Computed values

BaSrPt2Pb6 (Amm2) was studied in HSE06, where its unit-cell volume equals 590.6 Å³, its number of formula units Z equals 2 and its volume per atom equals 29.53 Å³.
Mg<sub>2</sub>CdZnS<sub>4</sub> (#121) was studied in PBEsol, where its unit-cell volume equals 354.4 Å³ and its number of atoms in the cell equals 16.
Within r2SCAN, Zr<sub>3</sub>NbN<sub>3</sub> (#63) is found to have a unit-cell volume (Z = 4) of 371.8 Å³.
Within LDA, Sr<sub>4</sub>Sb<sub>2</sub>S (#139) is found to have a unit-cell volume (Z = 2) of 481.9 Å³.
Within r2SCAN, Sc<sub>4</sub>V<sub>2</sub>O<sub>9</sub> (#165) is found to have a unit-cell volume of 334.5 Å³, a number of formula units Z of 2 and a volume per atom of 11.15 Å³.
Within PBEsol, La<sub>2</sub>SbSe (#227) is found to have a unit-cell volume of 1945 Å³, a number of formula units Z of 16 and a volume per atom of 30.40 Å³.
Within r2SCAN, SrCaIr<sub>2</sub>Fe<sub>2</sub>Sn<sub>4</sub> (#21) (remark: not the ground state) is found to have a unit-cell volume of 444.1 Å³ and a number of formula units Z of 2.
BaZnGa<sub>2</sub>Ge (#5) was studied in r2SCAN, where its unit-cell volume equals 666.0 Å³ and its number of atoms in the cell equals 30.